First-principles data

* columbite CdNb$_2$O$_6$: PBEsol unit cell volume 445.5 Å³, number of atoms in the cell 36
* Na$_3$Np$_2$TcN$_6$ (C2/m): r2SCAN unit cell volume (Z = 2) 320.2 Å³
* MgYCu$_2$ (Fm-3m): HSE06 unit cell volume 298.0 Å³, number of formula units Z 4, volume per atom 18.63 Å³
* CsAgSi2 (P42/mmc): r2SCAN+D3(BJ) unit cell volume (8 atoms) 363.1 Å³
* 3R-MoSe$_2$: PET-OMat-S+D3(BJ) (machine-learned potential) unit cell volume (hexagonal axes, 9 atoms) 177.3 Å³
* BaGaAlTe$_4$ (P4/nbm): r2SCAN+rVV10 unit cell volume 491.1 Å³, number of atoms in the cell 14, volume per atom 35.08 Å³
* ferruccite (NaBF$_4$) (Cmcm): LDA unit cell volume (24 atoms) 258.4 Å³
* Si (Cmcm): LDA unit cell volume 61.72 Å³, number of atoms in the cell 4
* Pt$_2$ZnGe$_2$ (P-3m1): PET-OMat-S (machine-learned potential) unit cell volume (5 atoms) 87.20 Å³
* Tl$_2$Mn$_3$Te$_6$ (C2/m): r2SCAN+rVV10 unit cell volume 646.6 Å³, number of formula units Z 2
* Y$_2$GeSe (I4$_1$/amd): r2SCAN+rVV10 unit cell volume 393.9 Å³, number of atoms in the cell 16
* AuCuBr$_6$ (R-3): PET-MAD-S 1.6 (machine-learned potential) unit cell volume (hexagonal axes, Z = 3) 643.9 Å³, volume per atom 26.83 Å³
* HfZrTi$_2$O$_8$ (P2): PBEsol unit cell volume 124.3 Å³, number of formula units Z 1
* Nb$_4$As$_3$Se (P-6m2): r2SCAN+rVV10 unit cell volume 140.2 Å³, number of formula units Z 1
* GaBP$_2$ (P-4m2): PBEsol unit cell volume 61.85 Å³, number of formula units Z 1
* Rb$_3$SrZn$_2$F$_9$ (P-3m1): r2SCAN unit cell volume (15 atoms) 238.2 Å³
* body-centered cubic Ta: RPBE unit cell volume (2 atoms) 37.27 Å³
* Pt2CuGa (P4/mmm): WC unit cell volume (Z = 1) 55.81 Å³
* In$_4$Al$_2$NSb$_5$ (P3m1): r2SCAN unit cell volume 360.0 Å³, number of formula units Z 1
* W$_2$CoB$_2$ (Immm): PBE unit cell volume 103.4 Å³, number of formula units Z 2
* PtAl$_5$ (P-3m1): PBEsol unit cell volume (6 atoms) 94.56 Å³, volume per atom 15.76 Å³
* Sr$_2$PdAuN (P4/mmm): r2SCAN unit cell volume (5 atoms) 110.9 Å³
* Si$_2$S$_3$Se (P1): HSE06+D3(BJ) unit cell volume 144.4 Å³, number of formula units Z 1
* beta-B$_2$O$_3$ (Cmc2$_1$): r2SCAN0 unit cell volume 146.2 Å³, number of atoms in the cell 20, volume per atom 7.310 Å³